Calculated properties

1. Ni8Ir18Sn (Immm): DFT-r2SCAN net magnetic moment 0.00 μB/formula unit
2. Na<sub>2</sub>S<sub>3</sub>Sn (C2/m, No. 12): DFT-r2SCAN net magnetic moment 0.00 μB/formula unit
3. Ba<sub>5</sub>Hf<sub>4</sub>KO<sub>18</sub>OsTc (P2/m, No. 10): DFT-r2SCAN net magnetic moment 0.00 μB/formula unit
4. MnO<sub>5</sub>PbZr (P3, No. 143): r2SCAN+U+rVV10 (remark: the magnetic order is undecided) net magnetic moment 3.00 μB/formula unit
5. potassium cobalt formate (KCo(HCO<sub>2</sub>)<sub>3</sub>) (C2/c, No. 15): r2SCAN+U net magnetic moment 3.00 μB/formula unit
6. Br<sub>2</sub>CuFeI<sub>2</sub> (P1, No. 1): SCAN0 net magnetic moment 0.00 μB/formula unit
7. Au2Si3Bi (Cmcm): DFT-r2SCAN net magnetic moment 0.00 μB/formula unit
8. AcTaO4 (Pca21): DFT-r2SCAN net magnetic moment 0.00 μB/formula unit
9. Mn2VO6 (P42/mnm): B3LYP net magnetic moment 0.00 μB/formula unit
10. Ruddlesden–Popper La<sub>2</sub>Li<sub>2</sub>O<sub>10</sub>Ti<sub>3</sub>: DFT-r2SCAN net magnetic moment 0.00 μB/formula unit
11. BaN<sub>2</sub>V (P4/nmm, No. 129): DFT-r2SCAN net magnetic moment 0.00 μB/formula unit
12. H<sub>6</sub>LiMnTl<sub>2</sub> (P-3m1, No. 164): DFT-PBEsol (remark: another spin order may be lower) net magnetic moment 2.0 μB/formula unit
13. O<sub>6</sub>Ti<sub>2</sub>W (Cmmm, No. 65): r2SCAN+U net magnetic moment 0.00 μB/formula unit
14. HgMnTe2 (Cm): PBE+U net magnetic moment 0.00 μB/formula unit
15. Hf<sub>2</sub>Nb<sub>4</sub>Pt (I4/mmm, No. 139): DFT-r2SCAN net magnetic moment 0.00 μB/formula unit
16. CeCl6CsNa2 (R3, no. 146): optB88-vdW+U (remark: another spin order may be lower) net magnetic moment 1.0 μB/formula unit